formula & space group & system & theory & remark & result \\
\hline
KDy(SO$_4$)$_2$·H$_2$O & P2$_1$/c & - & HSE & 4f levels left out & calculated band gap 7.62 eV \\
Y$_2$InSn & P4/mmm & - & r²SCAN & - & Y-projected spin moment magnitude from a calculation with spin-orbit coupling 0.30 μ_B \\
NbWMo$_2$Si$_2$Ge$_6$ & Imm2 & - & DFT-LDA & - & density of states within about 0.4 eV of the Fermi energy 0.307 states/eV per atom \\
WFe$_2$Ni & I4/mmm & - & GGA-PBEsol & without LO-TO splitting & highest Γ-point phonon frequency 257 cm^-1 \\
non-crystalline Ta$_2$O$_5$/GeO$_2$-doped HfO$_2$ (9.9 mol% Ta$_2$O$_5$ and 8.8 mol% GeO$_2$) & - & - & r²SCAN & a learned potential made the glass & low-frequency dielectric constant 18.074 \\
MgTa$_6$C$_3$S$_6$ & C2/m & - & r²SCAN & - & G 66.9 GPa; E 166 GPa; ν 0.24; crystallographic density D$_x$ 8.72 g/cm^3; modulus of hydrostatic compression 99.8 GPa; universal anisotropy factor A$_U$ 1.1 \\
amorphous Fe65B24Ni11 & - & - & r²SCAN & a learned potential made the glass & mass density ρ$_m$ 7.40 g/cm^3 \\
Na$_2$TiO$_3$ & Imm2 & - & PET-MAD-S 1.6 (machine-learned potential) & - & lowest optical phonon frequency at Γ (imaginary shown as negative) 186.8 cm^-1; mean phonon thermal conductivity κ$_{ph}$ at a temperature of 300 K 9.561 W m⁻¹ K⁻¹; mean κ$_{lat}$ of the monoisotopic crystal at room temperature 9.597 W m⁻¹ K⁻¹ \\
monoclinic ZrO2 & P21/c & Al on Zr's site next to N on O's site & HSE & Al_Zr–N_O(+6) has rearranged away from the named sites; Al_Zr–N_O(+6) may not be converged; shallow levels aren't counted & highest thermodynamically stable charge state 6 e \\
Ba$_3$MgPt$_2$O$_9$ & P6$_3$/mmc & at 300 K & r²SCAN & - & 100 × F$_{cubic}$/F$_{harmonic}$ at classical thermal displacements 16; four-phonon percentage of the total scattering rate of heat-carrying phonons 10; coherence contribution to lattice thermal conductivity in percent 9 \\
ordered Hg$_{0.25}$Cd$_{0.75}$Te & I-42m & - & GGA-PBEsol & - & lowest optical phonon frequency at Γ (imaginary shown as negative) 28.20 cm^-1; mean phonon thermal conductivity κ$_{ph}$ at a temperature of 300 K 2.119 W m⁻¹ K⁻¹; κ$_{ph}$ ∥ c at room temperature 2.164 W m⁻¹ K⁻¹; mean κ$_{lat}$ of the monoisotopic crystal at room temperature 2.129 W m⁻¹ K⁻¹ \\
HfRh6Ge3P & P-6m2 & - & rev-vdW-DF2 & - & density of states within about 0.4 eV of the Fermi energy 0.474 states/eV per atom \\
ordered Sn$_{2.5}$Si$_{0.5}$N$_4$ & Pm & - & HSE & - & calculated band gap 1.79 eV \\
Ir$_6$GaAl$_5$ & Cmmm & - & r²SCAN & - & G 114 GPa; E 297 GPa; ν 0.30; crystallographic density D$_x$ 13.9 g/cm^3; modulus of hydrostatic compression 252 GPa; universal anisotropy factor A$_U$ 0.21 \\
SrAuSbSe$_3$(010) slab & P2$_1$/m & 6.0 Å film & r²SCAN & - & VBM depth below vacuum 4.85 eV \\
Ca$_4$P$_6$O$_{19}$ & P-1 & S incorporated on the O sublattice, site 2i at 0.18 0.97 0.44 & r²SCAN with HSE06 band edges & - & emission bandwidth at room temperature for electron capture by a center of charge +1 0.73 eV \\
non-crystalline Sn$_{0.53}$In$_{0.35}$Zn$_{0.12}$O$_{1.705}$ & - & - & r²SCAN+rVV10 & a learned potential made the glass & harmonic heat capacity at 100 K 0.163 J/(g K); harmonic heat capacity at 150 K 0.240 J/(g K); harmonic heat capacity at 200 K 0.300 J/(g K); harmonic heat capacity at 250 K 0.344 J/(g K); harmonic heat capacity at room temperature 0.376 J/(g K); harmonic heat capacity at 400 K 0.417 J/(g K) \\
Cu2CdSnS2Se2 & C2 & - & GGA-PBEsol & - & Voigt–Reuss–Hill shear modulus 23.38 GPa; isotropic Young's modulus in the Voigt–Reuss–Hill (VRH) scheme 62.97 GPa; highest zone-center phonon frequency of the computed cell 319.2 cm^-1; Voigt-Reuss-Hill Poisson ratio ν$_{VRH}$ 0.347; speed of sound (longitudinal, polycrystalline) 4.292 km/s; S-wave velocity of the polycrystalline material 2.080 km/s \\
Na3BS3 & C2/c & - & r²SCAN & - & G 15.7 GPa; E 38.3 GPa; ν 0.22; crystallographic density D$_x$ 2.04 g/cm^3; modulus of hydrostatic compression 22.3 GPa; universal anisotropy factor A$_U$ 0.42 \\
zinc silicate & Pbca & interstitial Ni atom & r²SCAN, against HSE06's band edges & - & depth of the donor charge transition level from the CBM 0.90 eV; deepest defect energy level (above the VBM or below the CBM, whichever is closer) 2.29 eV \\
NiPd7Pt4 & P-3m1 & - & r²SCAN & - & Ni-projected spin moment magnitude from a calculation with spin-orbit coupling 1.13 μ_B; Pd-projected spin moment magnitude from a calculation with spin-orbit coupling 0.26 μ_B; total spin magnetic moment with spin-orbit coupling 0.26 μB per formula unit \\
Zr$_8$Pd$_3$Au & P4/mmm & - & r²SCAN & - & small-sphere absorption in water over the 400–700 nm range 14 μm²/μm³; small-sphere absorption in water over the 700–1350 nm range 4.0 μm²/μm³ \\
Li$_4$NCl & R-3m & holes & r²SCAN with spin–orbit coupling & - & thermopower S with 1e+18 carriers/cm³ at 600 K 727 μV K⁻¹; thermopower S with 1e+19 carriers/cm³ at 600 K 528 μV K⁻¹; thermopower S with 1e+20 carriers/cm³ at 600 K 330 μV K⁻¹; thermopower S with 1e+21 carriers/cm³ at 600 K 136 μV K⁻¹ \\
La$_6$MoO$_{12}$(21-34) slab & R-3 & terminated by 2 O, with La$_6$MoO$_8$ beneath, from the bulk band edges & r²SCAN & - & VBM depth below vacuum 5.07 eV \\
BaLaAuSe$_2$S & Cmcm & - & r²SCAN+rVV10 & - & ΔE$_f$ -1.85 eV/atom \\
NaBe$_2$GaF$_8$ & C2/m & - & r²SCAN & - & electron occupation of the 4s subshell per gallium atom 0.4; Ga 4s-band center vs. VBM (occupied states) -6.66 eV; electron occupation of the 4p subshell per gallium atom 0.6; Ga 4p-band center vs. VBM (occupied states) -4.63 eV; electron occupation of the 2p subshell per fluorine atom 5.6; F 2p-band center vs. VBM (occupied states) -2.49 eV \\
Ga4SnSb2Se & I-42m & interstitial H & HSE & - & charge-state transition level (+1/0) referenced to the VBM 0.67 eV; charge-state transition level (+1/0) under the CBM 0.00 eV \\
Sc$_2$BiTe(10-12) slab & P-6m2 & - & r²SCAN+rVV10 & - & surface formation energy 0.96 J m⁻² \\
Sc$_{11}$Nb$_3$O$_{24}$ & P1 & - & r²SCAN & signs depend on the cell's orientation & piezoelectric polarisation per unit strain, e$_{21}$ 0.21 C/m2; piezoelectric polarisation per unit strain, e$_{22}$ 0.41 C/m2; piezoelectric polarisation per unit strain, e$_{23}$ 0.50 C/m2; piezoelectric polarisation per unit strain, e$_{24}$ -0.05 C/m2; piezoelectric polarisation per unit strain, e$_{25}$ -0.16 C/m2; piezoelectric polarisation per unit strain, e$_{26}$ -0.17 C/m2 \\
NiRhP & P-62m & - & r²SCAN & - & real part ε$_1$ of the complex permittivity for 633 nm light 1.8; imaginary relative permittivity (2nk) at 633 nm 24 \\
BaCsO4V & Pnma, #62 & - & HSE & - & calculated lowest direct bandgap 5.65 eV; calculated band gap including spin-orbit coupling 5.65 eV \\
Cd2BiI & I-42d & - & r²SCAN+rVV10 shifted to the HSE06 gap & - & long-wavelength refractive index 3.10; electronic part of the relative permittivity (ε$_{el}$) 9.63; refractive index at 589 nm 3.73; long-wavelength refractive-index anisotropy 0.251; 589 nm birefringence 0.720; direct absorption onset at α = 1 μm⁻¹ 0.65 eV \\